Sc2OsRh (Fm-3m) by r2SCAN -> plasma frequency 6.77 eV, rms Fermi velocity 7.84 ×10⁵ m/s, resistivity times mean free path 8.74 ×10⁻¹⁶ Ω m²
cubic cadmium peroxide by HSE06 -> computed least direct gap 3.20 eV
LaCuO3(01-12)/Mg3Sb2(0001) by r2SCAN+rVV10 -> shortest distance across 1.92 Å, interface dipole 2.72 eV
Th(110)/ZnFe2O4(110) by r2SCAN+rVV10 -> shortest distance across 2.17 Å, interface dipole -2.00 eV